DFT results

formula	symmetry	functional	remark	net magnetic moment [μB per formula unit]
Ta2Os3Be	P63/mmc	r2SCAN	-	0.00
KBa4Sb3O	I4/mcm	r2SCAN+rVV10	-	0.00
BaMnF4	Cmc21	LAK	in its own antiferromagnetic order	0.00
CsUPuO6	Imma	r2SCAN	-	3.00
LaFe4Si2	P63/mmc	r2SCAN	-	8.93
LaNbO3	Pca21	r2SCAN	-	0.00
InSbSe	Pnma	rev-vdW-DF2	-	0.00
Rb2LiNbCl6	C2/m	r2SCAN+rVV10	-	0.00
Mn4Co3Al	Immm	PBEsol	another spin order may be lower	7.29
PbSi2O5	P21/c	r2SCAN	-	0.00
BaPtSb	P63/mmc	r2SCAN+rVV10	-	0.00
Ta22Cd5C22	I4/mmm	r2SCAN	-	0.00
MgMn4Se2Te3	I-4m2	HISS	another spin order may be lower	20.0
LaTcPO	P4/nmm	r2SCAN	the magnetic order is undecided	0.34
CsPtAg	P4/mmm	r2SCAN	-	0.28
RbVWO6	Cc	r2SCAN	-	0.00
Fr4SF2	Cmmm	r2SCAN+rVV10	-	0.00
W2CuAl5	P4/mmm	r2SCAN	-	0.00
Li14Tc2N9	P-3	r2SCAN	-	1.0
I-Cu2WS4	I-42m	vdW-DF-cx	-	0.00
Sc5Si4	Pnma	r2SCAN	the magnetic order is undecided	1.33
Re3Be4B4	I4/mmm	r2SCAN	-	0.00
NaCu3Mn4O12	Im-3	r2SCAN	-	10.0
NaTi2N3	P-3m1	r2SCAN	-	0.00